Q: What does r²SCAN+SOC give for CuLiBaSi (space group R3m)?
A: The conventional cell volume (hexagonal axes) is 266.3 Å³ and the number of atoms in the cell is 12.

Q: What does r2SCAN give for Ti2Y2LiO5S2 (space group Immm)?
A: The volume of the unit cell is 335.0 Å³ and the number of formula units Z is 2.

Q: What does SevenNet-l3i5 (machine-learned potential) give for AuAg7Ca2P4 (space group Pm)?
A: The conventional cell volume is 269.0 Å³ and the number of formula units Z is 1.

Q: What does r2SCAN give for Fe3Ni4Ga (space group P4/mmm)?
A: The volume of the unit cell (Z = 1) is 91.36 Å³ and the volume per atom is 11.42 Å³.

Q: What does HSE06 give for Al2La2SrO7 (space group I4mm)?
A: The cell volume V (Z = 2) is 284.2 Å³.

Task: estimate the PBEsol result for Ca4BiS2I (space group I4/mmm).
Answer: volume of the unit cell 444.0 Å³, number of formula units Z 2 and volume per atom 27.75 Å³

Task: estimate the r2SCAN result for CuLi4Cl5 (space group C2/m).
Answer: unit cell volume (Z = 2) 333.4 Å³

Q: What does PBEsol give for ZnS (space group P63/mmc)?
A: The unit cell volume is 64.13 Å³ and the number of formula units Z is 2.